At the PBEsol level, Pt2NiGe3 (R3m) shows a cell volume (hexagonal axes, Z = 3) of 302.4 Å³. At the HSE06 level, CuMg30AlO32 (P4/mmm) shows a unit cell volume of 592.6 Å³, a number of formula units Z of 1 and a volume per atom of 9.260 Å³. At the r2SCAN level, Th3P4-type Ti3N4 (#220) shows a volume of the conventional unit cell (Z = 4) of 255.6 Å³. According to r2SCAN, YNiIn (#189) has a volume of the conventional unit cell of 180.1 Å³ and a number of atoms in the cell of 9. At the rev-vdW-DF2 level, Zr3S2Te3Se (#1) shows a unit cell volume of 245.0 Å³ and a number of formula units Z of 1. At the r2SCAN level, Mo8Co (I4/mmm) shows a conventional cell volume (Z = 2) of 275.2 Å³. According to r2SCAN, CoSnSb (#216) has a cell volume V of 236.8 Å³ and a number of atoms in the cell of 12. At the r2SCAN level, AlTa4Se8 (#216) shows a cell volume of 1137 Å³ and a number of atoms in the cell of 52. At the PBEsol level, ZnGaSnBi3 (Imm2) shows a volume of the unit cell of 401.2 Å³ and a number of atoms in the cell of 12. According to PBE, ZnAl2Se4 (Fd-3m) has a volume of the conventional unit cell (56 atoms) of 1223 Å³. At the PBEsol level, HfTi2NbO8 (Imm2) shows a unit cell volume of 269.0 Å³ and a number of formula units Z of 2. At the HSE06 level, LaRh2Zn3 (#191) shows a unit-cell volume of 106.2 Å³ and a number of formula units Z of 1. According to EAM (force field), Fe2Co3Pd3 (#115) has a unit cell volume (Z = 1) of 102.6 Å³ and a volume per atom of 12.82 Å³. At the r2SCAN level, IrRu7Ge2Si6 (#6) shows a conventional cell volume of 220.5 Å³ and a number of formula units Z of 1. According to r2SCAN, K3Sc3TiS8 (#166) has a cell volume (hexagonal axes, Z = 3) of 1070 Å³. According to PBEsol, Ni2AgSb (#123) has a unit-cell volume of 57.31 Å³ and a number of formula units Z of 1.